Q: What does r²SCAN give for LaRu2GeAs (I4mm)?
A: The states at the Fermi level per eV per atom of its element (La 5d) is 0.65, the states at the Fermi level per eV per atom of its element (La 4f) is 0.086, the states at the Fermi level per eV per atom of its element (Ru 4d) is 0.49, the states at the Fermi level per eV per atom of its element (Ge 4s) is 0.032, the states at the Fermi level per eV per atom of its element (Ge 4p) is 0.17 and the states at the Fermi level per eV per atom of its element (As 4s) is 0.023.

Task: estimate the r²SCAN result for Ti2VAuC (P4/mmm).
Answer: states at the Fermi level per eV per atom of its element (Ti 3d) 0.63, states at the Fermi level per eV per atom of its element (V 3d) 0.77, states at the Fermi level per eV per atom of its element (Au 5d) 0.12 and states at the Fermi level per eV per atom of its element (C 2p) 0.055

Task: estimate the r²SCAN result for Y2PdGe3 (P6/mmm).
Answer: states at the Fermi level per eV per atom of its element (Y 4d) 0.59, states at the Fermi level per eV per atom of its element (Pd 4d) 0.16, states at the Fermi level per eV per atom of its element (Ge 4s) 0.015 and states at the Fermi level per eV per atom of its element (Ge 4p) 0.13

Task: estimate the r²SCAN result for La3ZnSn3 (C2/m).
Answer: states at the Fermi level per eV per atom of its element (La 5d) 0.93, states at the Fermi level per eV per atom of its element (La 4f) 0.074, states at the Fermi level per eV per atom of its element (Zn 3d) 0.011, states at the Fermi level per eV per atom of its element (Sn 5s) 0.016 and states at the Fermi level per eV per atom of its element (Sn 5p) 0.30